First-principles data

Crystal & Symmetry & System & Method & Result \\
\hline
Ga$_3$BP$_3$Sb & Amm2 & using the Al$_3$BP$_3$Sb cell parameters & PET-OMat-S (machine-learned potential) & wavenumber of the lowest-lying optical phonon at the Brillouin zone centre (negative if imaginary) 67.88 cm⁻¹ \\
SnIn$_2$ZnBa & I4mm & Sn-119 Mossbauer data & DFT-r2SCAN & isomer shift at Sn nuclei (CaSnO$_3$ or SnO$_2$ standard) 2.01 mm/s; quadrupolar splitting for Sn 0.17 mm/s; tin electric field gradient (V$_{zz}$) -2.01 ×10²¹ V/m²; EFG asymmetry parameter η at the Sn site 0.00 \\
Sr4Mg3F14 & P-62m & - & DFT-r2SCAN & electron effective mass m$_n$* (density of states) 0.54 m0; effective density of states in the conduction band at room temperature 1e+19 cm^-3; energy of the next conduction band above the lowest one 1.90 eV; hole effective mass m$_h$* 10 m0; density-of-states mass m$_d$* for holes 13 m0; effective density of states in the valence band at room temperature 1.2e+21 cm^-3 \\
orthorhombic PtGeSe(010) with a cubic FeRh(100) overlayer & - & - & r2SCAN+rVV10 & shortest nearest-neighbor distance across the interface 2.50 Å; dipole potential step across the interface -1.03 eV \\